DFT results

| compound | space group | theory | result |
|---|---|---|---|
| TiWBr6 | P4_2/m | r2SCAN+U+rVV10 | unit cell volume 486.6 Å³; number of formula units Z 2 |
| RbCuSi2 | Fd-3m | r2SCAN | unit cell volume 1521 Å³; number of formula units Z 16 |
| Ni5Si2 | Cccm | PET-OMat-S (machine-learned potential) | unit cell volume 311.2 Å³; number of atoms in the cell 28; volume per atom 11.11 Å³ |
| ZnCdTe2 | I-42d | PBEsol | unit cell volume 495.6 Å³; number of formula units Z 4; volume per atom 30.98 Å³ |
| VNi9Al2 | P4/mmm | r2SCAN | unit cell volume 130.7 Å³; number of atoms in the cell 12 |
| TmCuSn | P6_3mc | PBE | unit cell volume (Z = 2) 126.7 Å³ |
| CsRbO | F-43m | SevenNet-l3i5 (machine-learned potential) | unit cell volume (12 atoms) 352.9 Å³ |
| Ti2AuH2 | I4/mmm | rev-vdW-DF2 | unit cell volume (10 atoms) 109.0 Å³ |
| α-cristobalite silica | - | Tersoff (force field) | unit cell volume (Z = 4) 183.7 Å³; volume per atom 15.31 Å³ |
| BiRhO | P4/nmm | PBE | unit cell volume 104.0 Å³; number of atoms in the cell 6 |
| EuYPd6 | P4/mmm | r2SCAN | unit cell volume (Z = 2) 280.6 Å³ |
| Cs4Cu21Au15 | P-3m1 | r2SCAN+rVV10 | unit cell volume (Z = 1) 942.4 Å³ |